Q: What does r²SCAN+U give for GeLi₂O₅V (P4/nmm)?
A: The elastic constant (C11) is 219 GPa, the elastic constant (C12) is 72.6 GPa, the elastic constant (C13) is 72.7 GPa, the elastic constant (C33) is 112 GPa, the elastic constant (C44) is 60.9 GPa and the elastic constant (C66) is 61.2 GPa.